1. ordered Cd0.5Zn0.5Se in #122, zinc-site nickel (NiZn): r2SCAN+rVV10 with HSE06 band edges emission bandwidth at 300 K for electron capture by a center of charge +1 0.26 eV
2. Sr2MgTeO6 in #12, strontium vacancy (VSr): r2SCAN with HSE06 band edges emission bandwidth at 300 K for electron capture by a center of charge -1 0.68 eV
3. Sc4C3 in #220, carbon self-interstitial (C_i): r2SCAN with HSE06 band edges (remark: further charges may be stable) emission bandwidth at 300 K for electron capture by a center of charge -1 0.29 eV
4. ZnTiF6 (zinc hexafluorotitanate) in #148, fluorine-site oxygen (OF): r2SCAN with HSE06 band edges emission bandwidth at 300 K for electron capture by a center of charge 0 0.89 eV
5. spinel zinc gallate in #227, zinc-site lithium (LiZn): r2SCAN with HSE06 band edges emission bandwidth at 300 K for electron capture by a center of charge 0 0.65 eV
6. ferroelectric orthorhombic zirconium dioxide, oxygen vacancy (VO), site 4a at 0.13 0.43 0.36: DD-RSH-CAM (remark: further charges may be stable) emission linewidth at 300 K for hole capture by the +1 charge state 0.66 eV
7. Li2CaGeO4 (lithium calcium germanate) in #121, lithium-site nickel (NiLi): r2SCAN with HSE06 band edges emission linewidth at 300 K for hole capture by the 0 charge state 0.67 eV
8. yavapaiite-type BaGe(PO4)2 in #12, germanium-site aluminum (AlGe): r2SCAN with HSE06 band edges (remark: further charges may be stable) emission bandwidth at 300 K for electron capture by a center of charge 0 0.94 eV
9. Mg3N2 (magnesium nitride) in #206, magnesium-site lithium (LiMg): r2SCAN with HSE06 band edges (remark: further charges may be stable) emission bandwidth at 300 K for electron capture by a center of charge 0 0.44 eV
10. Ba2Si5N8 in #31, silicon-site nickel (NiSi), site 4b at 0.25 0.66 0.19: r2SCAN with HSE06 band edges (remark: further charges may be stable) emission linewidth at 300 K for hole capture by the -2 charge state 0.57 eV
11. 4H-silicon carbide, carbon-site molybdenum (MoC), site 2b at 1/3 2/3 0.44: HSE06 (remark: further charges may be stable) emission linewidth at 300 K for hole capture by the 0 charge state 0.37 eV
12. ordered Ca3SbAs0.5P0.5 in #14, arsenic-site carbon (CAs): r2SCAN+rVV10 with HSE06 band edges emission bandwidth at 300 K for electron capture by a center of charge 0 0.32 eV